{"compound": "Ba2SrIn3Si3H3", "space_group": "R3", "method": "GGA-PBEsol", "calculated minimum vertical band gap [eV]": 0.848}
{"compound": "ordered Hf0.5Zr0.5O2", "space_group": "Pc, No. 7", "system": "oxygen–zirconium divacancy (VO–VZr), an ordered alloy", "method": "r2SCAN meta-GGA", "remark": "the host may rearrange around v_O–v_Zr(0); v_Zr can rearrange into a lower defect", "pair binding energy for (V_O-V_Zr) (q = 0) formed from V_O (q = +2) + V_Zr (q = -2) (energy released on pairing) [eV]": 2.10}
{"compound": "trigonal Hf2PdCu3Al2", "space_group": "P3m1, No. 156", "method": "r2SCAN meta-GGA", "mean net atomic charge of Hf from Bader analysis [e]": 1.65, "mean net atomic charge of Pd from Bader analysis [e]": -1.99, "mean net atomic charge of Cu from Bader analysis [e]": -1.33, "mean net atomic charge of Al from Bader analysis [e]": 1.35}
{"compound": "Co2Al9", "space_group": "P21/c", "system": "at 600 K", "method": "r2SCAN meta-GGA", "remark": "metallic, and in good metals electrons carry most of the heat; by r2SCAN, their part is 26 W/(m K) at 300 K; the lattice part leaves out scattering by electrons, so may be too high", "phononic part of the thermal conductivity [W m-1 K-1]": 2.3, "lattice thermal conductivity κl in the absence of isotopic disorder [W m-1 K-1]": 2.3, "polycrystalline lattice thermal conductivity (100 nm grain size) [W m-1 K-1]": 2.0, "lattice thermal diffusivity (D_lat) [mm²/s]": 0.85, "heat capacity at constant volume (Cv) [MJ/(m³ K)]": 2.72, "Cv-weighted anharmonic phonon linewidth as % of frequency": 3.7}
{"compound": "monoclinic InGa2MoO6", "space_group": "C2/c, No. 15", "method": "HSE06 hybrid DFT", "calculated minimum vertical gap between the valence and conduction bands [eV]": 1.90}
{"compound": "rhombohedral Ce3Pr4PmN8", "space_group": "R-3m, No. 166", "method": "HSE06 hybrid DFT", "remark": "4f levels left out", "calculated energy gap [eV]": 0.0}
{"compound": "tetragonal Y2CuAl", "space_group": "P4/mmm, No. 123", "method": "r2SCAN meta-GGA", "450 nm reflectance [%]": 51, "550 nm reflectance [%]": 53, "633 nm reflectance [%]": 54, "650 nm reflectance [%]": 54}
{"compound": "NiTeO4", "space_group": "Imma", "method": "r2SCAN+U+rVV10", "number of electrons in occupied 2p states per O atom": 5.0, "centre of gravity of the occupied O 2p states with respect to the top of the valence band [eV]": -3.36}